[r2SCAN] yttrium tin selenide Y3SnSe2 [P-3m1, #164]: ratio of the second-greatest to the greatest of the three principal plasma energies = 1, share of sunlight that a flat surface absorbs = 57 %, transmittance of daylight through a film 200 nm thick = 0.00 %, plasmonic quality −ε1/ε2 at 555 nm = 0.00, reflectance at 555 nm = 34 %, contrast of the reflectance between polarisations at 555 nm = 5 points